N2TaZr [P63/mmc] by r²SCAN -> unit-cell volume 89.92 Å³, number of formula units Z 2